Computed values

Compound  Symmetry  System  Method  Remark  Result
magnesium mercury selenide (Mg3Hg2Se5)  R3m  same cell size and shape as Cd3Hg2Se5  r2SCAN  -  ⟨dNN⟩ 2.652 angstrom; avg. NN distance at the Mg site (4 neighbors) 2.642 angstrom
Hg3Zn3Se4Te2  P3m1  uniaxial [0001] strain of -4.5%, laterally clamped  r2SCAN  -  ⟨dNN⟩ 2.509 angstrom; shortest center-to-vertex distance in the Te coordination polyhedron 2.599 angstrom; longest Te bond length in the first coordination shell 2.754 angstrom
HfRu2Si2  I4/mmm  (100) surface, 4.0 Å film  r2SCAN  -  ⟨dNN⟩ 2.446 angstrom; vertical distance between the film's topmost and bottommost nuclei 2.536 angstrom; min. internuclear distance 2.362 angstrom
intermetallic Fe3Pd3Pt2  Pmmm  same cell size and shape as Fe3Pd3Ni2  PBEsol  -  ⟨dNN⟩ 2.559 angstrom; avg. NN distance at the Pt site (12 neighbors) 2.605 angstrom
Sr2ZnO2I2  I4/mmm  sheet, 1 layer  HSE06+D3  -  ⟨dNN⟩ 2.571 angstrom; thickness between the outermost atoms 6.593 angstrom; a-axis lattice constant 4.118 angstrom
intermetallic NbRu2Al3  P4/mmm  shear strain of +3.38% between the [001] and [100] directions  r2SCAN  -  ⟨dNN⟩ 2.568 angstrom; shortest center-to-vertex distance in the Al coordination polyhedron 2.500 angstrom; longest Al bond length in the first coordination shell 2.983 angstrom
Gd2BiO2  I4/mmm  +1.5% shear strain between [100] and [001]  PBEsol  -  ⟨dNN⟩ 2.495 angstrom; shortest center-to-vertex distance in the Bi coordination polyhedron 3.509 angstrom; longest Bi bond length in the first coordination shell 3.914 angstrom
cadmium zinc lead selenide (CdZnPbSe4)  I-4  same cell size and shape as CdZnSnSe4  HSE06  -  ⟨dNN⟩ 2.522 angstrom; avg. NN distance at the Pb site (4 neighbors) 2.626 angstrom
zirconium tungsten oxide (ZrW3O8)  Cm  same cell size and shape as ZrTi3O8  r2SCAN  -  ⟨dNN⟩ 1.897 angstrom; W-site bond distance averaged over the first neighbor shell 2.028 angstrom
iron tin germanide (Fe3SnGe)  R-3m  (10-11) face, 8.5 Å thick film  PBEsol  -  ⟨dNN⟩ 2.447 angstrom; vertical distance between the film's topmost and bottommost nuclei 7.459 angstrom; min. internuclear distance 2.359 angstrom
intermetallic VCr2(001) surface  I4/mmm  4.3 Å thick film  PBEsol  doubtful  ⟨dNN⟩ 2.439 angstrom; vertical distance between the film's topmost and bottommost nuclei 2.732 angstrom; min. internuclear distance 2.439 angstrom
hexagonal diamond Si  P63/mmc  +1% uniaxial strain along [0001], other dimensions held  r2SCAN  -  ⟨dNN⟩ 2.356 angstrom; shortest center-to-vertex distance in the Si coordination polyhedron 2.356 angstrom; longest Si bond length in the first coordination shell 2.386 angstrom